First-principles data

Q: What does r2SCAN+rVV10 shifted to the HSE06 gap give for trigonal NaMgSbCl6 (P-31c, #163)?
A: The n(E ⊥ c) at 589 nm is 2.02 and the RI at 589 nm (along c) is 1.97.

Q: What does PET-OMat-S (machine-learned potential) give for tetragonal WMnAs (P4/nmm, #129) (remark: not the ground state)?
A: The C44 is 19.98 GPa and the isotropic Poisson ratio (VRH) is 0.415.

Task: estimate the r2SCAN+U result for rhombohedral ZrTiF6 (R-3m, #166).
Answer: net magnetization 0.00 μB per atom

Q: What does r2SCAN+rVV10 give for tetragonal SnO2 (100) deposited on orthorhombic CsS (011)?
A: The interfacial work of separation is 0.434 J m⁻², the minimum distance across the interface d_min is 2.93 Å and the interfacial dipole shift is 3.05 eV.